Sr₄Sb₂O [Pnma, no. 62] / r²SCAN / total spin moment: 0.00 μB per formula unit
SrRbBr₃ [Cmcm, no. 63] / r2SCAN+rVV10 / total spin moment: 0.00 μB per formula unit